- PbO₂ (space group C2/m): DFT-PBEsol unit-cell volume 266.0 Å³, number of atoms in the cell 18, volume per atom 14.78 Å³
- Fe2ZnGa5 (space group P42/m): DFT-r2SCAN cell volume V (Z = 2) 251.5 Å³
- Sn₂Sc (space group Cmcm): DFT-r2SCAN cell volume V 283.2 Å³, number of formula units Z 4
- AuPd₈Sb₂ (space group Cm): DFT-r2SCAN cell volume V (22 atoms) 369.4 Å³, volume per atom 16.79 Å³
- PdCu₂Te₄ (space group Imma): DFT-r2SCAN cell volume 682.9 Å³, number of atoms in the cell 28
- BiCa₄S₂I (space group I4/mmm): DFT (LDA) volume of the conventional unit cell 430.8 Å³, number of formula units Z 2, volume per atom 26.92 Å³
- Ga₅InN₆ (space group P3m1): DFT (LDA) unit-cell volume (Z = 1) 140.0 Å³
- Cu₄Ge₂S₂Te₃Se (space group P1): DFT-r2SCAN unit cell volume 275.3 Å³, number of formula units Z 1, volume per atom 22.94 Å³
- L21 InMnNi₂: DFT-PBEsol unit cell volume 211.6 Å³, number of atoms in the cell 16, volume per atom 13.23 Å³
- α-AlNaO₂ (space group R3̄m): DFT-r2SCAN unit-cell volume (hexagonal axes) 112.6 Å³, number of formula units Z 3
- Ga₂Sr (space group Imma): DFT-r2SCAN unit cell volume 280.7 Å³, number of formula units Z 4
- RuAlSr₂O₆ (space group R3̄m): DFT-r2SCAN volume of the unit cell (hexagonal axes, Z = 6) 722.4 Å³, volume per atom 12.04 Å³
- PtLu₂Li (space group Fm3̄m): SevenNet-l3i5 (machine-learned potential) unit-cell volume 326.8 Å³, number of atoms in the cell 16, volume per atom 20.42 Å³
- YScCu3 (space group Cmcm): DFT-r2SCAN volume of the unit cell (Z = 4) 359.6 Å³
- Pt₆TiMg (space group Fm3̄m): DFT-r2SCAN cell volume (Z = 4) 481.9 Å³
- CsCuInBr6 (space group P1): r2SCAN+rVV10 unit-cell volume (Z = 1) 284.0 Å³